We ran phonons at Γ and the response to a field (r²SCAN) on MgCdZn2Te4 in I-42m, #121 and found that its static relative permittivity supplied to AMSET is 9.8 and its effective polar optical phonon energy is 24 meV.
We ran r²SCAN on RhP3O9 in Cc, #9 and found that its E_form is -1.99 eV/atom.
When Fr2RbAmF6 in R-3m, #166 is calculated with r²SCAN, the saturation magnetisation μ_0M_s is 0.29 T.
When Mn2PtSe6 in C2/m, #12 is calculated with r²SCAN+rVV10 shifted to the HSE06 gap, the theoretical excess of the optical onset over the energy gap is 0.45 eV, the direct optical absorption onset E_onset at 10 μm⁻¹ is 1.04 eV, the absorption coefficient at 589 nm from direct transitions is 50 per μm and the ideal solar cell efficiency η (thickness L = 0.5 μm, direct absorption) is 3.5 %.
We ran r²SCAN shifted to the HSE06 gap on LaCu2O4 in C2/c, #15 and found that its n (λ = 589 nm, E at 16° to c) is 2.98, its refractive index at 589 nm for light polarized at 27° to a is 3.33 and its refractive index along the b axis at 589 nm is 4.18.
When Ta2MoB4 in Immm is calculated with HISS, the atomic volume is 9.9 Å³ per atom.
We ran r²SCAN+rVV10 on ZrI5 in P-1, #2 and found that its mean Bader charge on zirconium atoms is 1.99 e and its mean Bader charge on iodine atoms is -0.40 e.
When a C_O center in alpha-silver gallate is calculated with r²SCAN with HSE06 band edges (remark: further charges may be stable), the transition level ε(4+/3+) measured down from the CBM is 1.67 eV, the transition level ε(+/0) measured from the VBM is 0.79 eV and the transition level ε(+/0) measured down from the CBM is 1.23 eV.
We ran r²SCAN on Mg8In3Bi2 in Cmmm, #65 and found that its bare intraband plasma frequency ħω_p is 3.65 eV, its lowest principal unscreened plasma frequency is 3.29 eV, its lowest plasmon energy is 11.58 eV, its percentage of solar radiation absorbed by an opaque slab is 40 %, its T_vis of a 10 nm film is 14 % and its width of the hyperbolic region is 0.00 eV.
We ran r²SCAN+U on Zn7BeFe4(PO4)8 in P1, #1 and found that its atomic volume is 11.9 Å³ per atom.
We ran r²SCAN on ZrZnSb2 in Amm2, #38 and found that its mean ε2 over 800–2500 nm (interband only, no Drude term) is 25.
When Sc5TaCo6 in Immm, #71 is calculated with r²SCAN, the shear modulus of elasticity is 75.4 GPa, the Young's modulus E is 187 GPa, the Poisson's coefficient ν is 0.24, the ρ is 6.89 g/cm3, the bulk modulus B is 120 GPa and the A_U is 0.03.
We ran r²SCAN on ZrVZn4 in F-43m and found that its E_form is -0.26 eV/atom.
We ran r²SCAN on TaNbTc2 in Fm-3m, #225 and found that its shear modulus of elasticity is 129 GPa and its Young's modulus E is 333 GPa.
We ran r²SCAN on cubic SrTcO3 and found that its atomic volume is 12.4 Å³ per atom.
When BaAuSF in Cmme, #67 is calculated with r²SCAN, the square root of the per-axis mean-square displacement (MSD) of Ba at 0 K is 0.039 angstrom, the square root of the per-axis mean-square displacement (MSD) of Au at 0 K is 0.040 angstrom, the square root of the per-axis mean-square displacement (MSD) of S at 0 K is 0.055 angstrom and the square root of the per-axis mean-square displacement (MSD) of F at 0 K is 0.066 angstrom.